Simulation summary

rev-vdW-DF2 gives Hf2SeSCl4 [P4/mmm] a unit cell volume (Z = 2) of 494.6 Å³. DFT-r2SCAN gives SnSi2O6 [C2] a unit cell volume (18 atoms) of 252.3 Å³. DFT-PBEsol gives LaPt4CuAlGa [P2/m] a unit cell volume of 272.1 Å³ and a number of formula units Z of 2. DFT-PBEsol predicts that PrTaTe [P4/nmm] has a unit cell volume (Z = 2) of 140.1 Å³ and a volume per atom of 23.35 Å³. rVV10 predicts that rocksalt europium selenide [Fm-3m] has a unit cell volume (Z = 4) of 228.4 Å³ and a volume per atom of 28.55 Å³. PBE+D3(BJ) predicts that Zr2Br7Cl [P1] has a unit cell volume of 318.8 Å³ and a number of formula units Z of 1. revPBE predicts that the thorium selenide Th2Se5 [Pbcn] has a unit cell volume (28 atoms) of 704.5 Å³. DFT-PBEsol gives GaAl2As3 [P3m1] a unit cell volume (Z = 1) of 137.1 Å³ and a volume per atom of 22.85 Å³.